{"compound": "Cs3Mn3V4O16", "space_group": "P-1", "method": "r2SCAN+DMFT at 600 K, paramagnetic", "max. local √⟨m_z²⟩ (DMFT) [Bohr magnetons]": 3.93, "largest long-lived local moment along one axis in paramagnetic DMFT [Bohr magnetons]": 3.84, "paramagnetic bandgap Eg calculated with DMFT [eV]": 1.23}
{"compound": "CaTi3O7", "space_group": "Pnma, #62", "method": "r2SCAN+DMFT at 600 K, paramagnetic", "max. local √⟨m_z²⟩ (DMFT) [Bohr magnetons]": 1.18, "largest long-lived local moment along one axis in paramagnetic DMFT [Bohr magnetons]": 0.00}